{"compound": "Hf3Co2Zn3", "space_group": "P-62m", "method": "PBEsol+DMFT", "Sommerfeld coefficient γ [mJ/(mol K²)]": 12.736}
{"compound": "TaWMoAs3", "space_group": "R3", "method": "PBEsol+DMFT", "Sommerfeld coefficient γ [mJ/(mol K²)]": 8.832}
{"compound": "NbMo2O8", "space_group": "P-3m1", "method": "PBEsol+DMFT", "Sommerfeld coefficient γ [mJ/(mol K²)]": 14.97}
{"compound": "TiMoS2Se2", "space_group": "P3m1", "method": "PBEsol+DMFT", "Sommerfeld coefficient γ [mJ/(mol K²)]": 2.538}